DFT results

InB3O6 (Ibam) was studied in r2SCAN meta-GGA, where its bulk modulus equals 162 GPa. Within r2SCAN meta-GGA, Ca(PF6)F (P-1) (at 300 K) is found to have an isochoric heat capacity of 2.59 MJ/(m³ K).